DFT results

Q: What does PET-MAD-S 1.6 (machine-learned potential) give for monoclinic HgCu₂SiSe₃S in Cm, no. 8?
A: The unit cell volume is 346.9 Å³ and the number of formula units Z is 2.

Task: estimate the PBEsol+D3(BJ) result for MgS2O6 in R3.
Answer: unit cell volume (hexagonal axes) 363.9 Å³, number of atoms in the cell 27 and volume per atom 13.48 Å³

Q: What does GFN1-xTB (tight binding) give for Al5P4Sb in Imm2?
A: The unit cell volume is 439.0 Å³ and the number of atoms in the cell is 20.

Task: estimate the PET-OMat-S (machine-learned potential) result for cubic NaInRbKCl₆ in F4̄3m, no. 216.
Answer: unit cell volume 1186 Å³ and number of atoms in the cell 40

Task: estimate the DFT (r2SCAN) result for FeRu3Ga2 in P4/mmm.
Answer: unit cell volume 79.68 Å³ and number of atoms in the cell 6

Task: estimate the SevenNet-0 (machine-learned potential) result for monoclinic WLaMgCaO₆ in Cm, no. 8.
Answer: unit cell volume 279.2 Å³ and number of atoms in the cell 20

Task: estimate the DFT (PBE) result for monoclinic silica (SiO₂) in C2/c, no. 15.
Answer: unit cell volume 372.6 Å³ and number of formula units Z 8

Q: What does EAM (force field) give for orthorhombic Ni₃Ta in Pmmn, no. 59?
A: The unit cell volume is 95.45 Å³ and the number of atoms in the cell is 8.

Q: What does DFT-LDA give for cubic Hf₄GeC₃ in Pm3̄m, no. 221?
A: The unit cell volume (8 atoms) is 110.0 Å³.

Q: What does DFT (PBE) give for α-Pb3V2O8 in C2?
A: The unit cell volume is 420.9 Å³ and the number of formula units Z is 2.

Task: estimate the GFN1-xTB (tight binding) result for monoclinic Ge₃Sn in C2/m, no. 12.
Answer: unit cell volume 418.6 Å³ and number of formula units Z 4

Task: estimate the DFT (r2SCAN) result for orthorhombic Al₂AgCuTe₄ in Aem2, no. 39.
Answer: unit cell volume 932.4 Å³ and number of atoms in the cell 32

Q: What does MACE-MPA-0 (machine-learned potential) give for Mg2CuZnO4 in P4/mmm?
A: The unit cell volume is 78.20 Å³ and the number of atoms in the cell is 8.

Task: estimate the PBEsol, at 300 K with vibrations, on the crystal relaxed again in that result for alpha-aluminum oxide.
Answer: unit cell volume (hexagonal axes) 260.1 Å³ and number of atoms in the cell 30

Task: estimate the DFT (r2SCAN) result for half-Heusler HfNiSn in F-43m.
Answer: unit cell volume (12 atoms) 224.4 Å³

Task: estimate the DFT (r2SCAN) result for monoclinic Sc₂RaF₈ in C2/m, no. 12.
Answer: unit cell volume 279.6 Å³ and number of atoms in the cell 22